[HSE06, as a correction to r2SCAN] TeSO4 [Cc], (010) surface: surface electron affinity by HSE06 = 3.59 eV, surface ionisation energy by HSE06 = 7.89 eV